Simulation summary

According to r²SCAN, orthorhombic Mg₆ZnGa (Amm2) has a magnitude of e²qQ/h at the Ga site of 13.7 MHz and a highest ν_NQR(Ga) of 6.85 MHz.
At the r²SCAN level, Y2ZrAlN (P4/mmm) shows a magnitude of e²qQ/h at the N site of 0.544 MHz and a highest ν_NQR(N) of 0.408 MHz.